Simulation summary

Crystal, Space group, Theory, Result
CsMgBr3 (cesium magnesium bromide), No. 194, r²SCAN, conventional cell volume (Z = 2) 332.8 Å³
Al4CoRu3, Im-3m, RPBE, unit cell volume (16 atoms) 215.1 Å³; volume per atom 13.44 Å³
ZnWO4, P2/c, GGA-PBEsol, unit cell volume (12 atoms) 130.8 Å³
Tm15H4O15F11, P3m1, r²SCAN, unit cell volume (45 atoms) 549.5 Å³; volume per atom 12.21 Å³
CaF2-type CoSi2, -, GFN1-xTB (tight binding), volume of the unit cell 164.1 Å³; number of formula units Z 4; volume per atom 13.68 Å³
intermetallic CoPt8, No. 139, r²SCAN, unit cell volume (Z = 2) 269.0 Å³
intermetallic Sr4RhAg, No. 15, r²SCAN, cell volume 850.0 Å³; number of atoms in the cell 24
β-Ge3N4, P63/m, GGA-PBE, unit-cell volume 177.7 Å³; number of atoms in the cell 14
cubic LaCoO3, Pm-3m, PET-OMat-S (machine-learned potential), volume of the unit cell (5 atoms) 56.60 Å³; volume per atom 11.32 Å³
Sc2SbO, Pmmn, r²SCAN, cell volume (8 atoms) 144.2 Å³; volume per atom 18.02 Å³
hexagonal diamond Si, -, GGA-PBEsol, volume of the conventional unit cell 80.07 Å³; number of atoms in the cell 4
AlB2Sb3, No. 156, rVV10, unit cell volume 248.9 Å³; number of formula units Z 2; volume per atom 20.74 Å³
MoReS4, R3m, vdW-DF-cx, "volume of the unit cell (hexagonal axes, Z = 3) 311.4 Å³"
BaSrO2 (barium strontium oxide), No. 123, r²SCAN, unit-cell volume 77.52 Å³; number of formula units Z 1
BaNiTeO6, No. 149, r²SCAN+U, unit-cell volume (9 atoms) 129.0 Å³; volume per atom 14.33 Å³
ZnIn2Se4 (zinc indium selenide), No. 111, r²SCAN, unit cell volume (Z = 1) 190.8 Å³; volume per atom 27.26 Å³